First-principles data

Compound & Space group & Case & Theory & Result \\
\hline
K2Ge2O5 & R3 & ion: K, by: vacancy & the learned potential PET-MAD (on structures that it relaxed and DFT didn't) & activation energy for K vacancy hopping (machine-learned force field) 0.18 eV; K vacancy migration barrier for 3D diffusion (machine-learning potential) 0.34 eV \\
Au$_4$Cd & #87 & - & r²SCAN & total solar absorptance of a smooth, flat surface 18 %; −ε$_1$/ε$_2$ at 633 nm 5.46; optical reflectance for 633 nm light 91 %; luminous transmittance in daylight (10 nm film) 57 %; absolute reflectance anisotropy between polarizations at 633 nm 1 points; ratio of the second-largest to the largest principal plasma energy 1 \\
ordered Rb$_{0.5}$Na$_{0.5}$H & #129 & - & HSE06 & computed E$_g$ (direct) 4.50 eV \\
GdCo$_3$Be$_2$ & #191 & - & r²SCAN & bulk modulus K 128 GPa \\